Computed values

| Compound | Space group | Functional | BSE binding energy of the lowest singlet exciton [eV] | Splitting between the lowest singlet and the first non-dark singlet [meV] | ΔE_ST [meV] |
|---|---|---|---|---|---|
| VCoO4 | Cmcm | the Bethe-Salpeter equation (on r2SCAN's bands) | 0.669 | 465 | 483.9 |